Computed values

yttrium monoxide (space group R-3m, #166) by r2SCAN -> percent change of axes for 1 percent of volume (a) 0.41, percent change of axes for 1 percent of volume (c) 0.18
Cr3NSn (space group P-4m2, #115) by r2SCAN -> percent change of axes for 1 percent of volume (a) 0.36, percent change of axes for 1 percent of volume (c) 0.28
C4CaMn3O12 (space group R32, #155) by r2SCAN+U -> percent change of axes for 1 percent of volume (a) 0.19, percent change of axes for 1 percent of volume (c) 0.61
Ag4Se4Zr (space group I-42m, #121) by r2SCAN+rVV10 -> percent change of axes for 1 percent of volume (a) 0.23, percent change of axes for 1 percent of volume (c) 0.54
MoO12Y6 (space group R-3, #148) by r2SCAN -> percent change of axes for 1 percent of volume (a) 0.33, percent change of axes for 1 percent of volume (c) 0.33
strontium pyrotantalate (space group C2/m, #12) by r2SCAN -> percent change of axes for 1 percent of volume (a) 0.16, percent change of axes for 1 percent of volume (b) 0.45, percent change of axes for 1 percent of volume (c) 0.39